Calculations on Mg2Mn4SSe4Te (Cm, monoclinic) with DFT-PBEsol yield a volume of the conventional unit cell of 610.8 Å³ and a number of atoms in the cell of 24.
With r2SCAN+rVV10, we obtain for B2NbO6Tl (Pmn21, orthorhombic) a volume of the conventional unit cell of 272.8 Å³ and a number of formula units Z of 2.
Calculations on CoNi2Ru (F-43m, cubic) with PET-OMat-S (machine-learned potential) yield a volume of the conventional unit cell of 189.8 Å³, a number of formula units Z of 4 and a volume per atom of 11.86 Å³.
Calculations on Al4Co5Pb (P4/mmm, tetragonal) with HISS (remark: doubtful) yield a volume of the conventional unit cell (Z = 1) of 143.8 Å³ and a volume per atom of 14.38 Å³.
Calculations on antiperovskite manganese copper nitride with DFT-r2SCAN yield a volume of the conventional unit cell of 60.95 Å³ and a number of formula units Z of 1.
Calculations on wurtzite gallium nitride (P63mc, hexagonal) with r2SCAN, at 300 K with vibrations yield a volume of the conventional unit cell (Z = 2) of 45.88 Å³.
Calculations on zinc metaborate (I4/m, tetragonal) with r2SCAN+D3(BJ) yield a volume of the conventional unit cell of 130.2 Å³ and a number of formula units Z of 2.
Calculations on C3GeSi3Sn5 (P31m, trigonal) with DFT-HSE06 yield a volume of the conventional unit cell of 244.8 Å³ and a number of formula units Z of 1.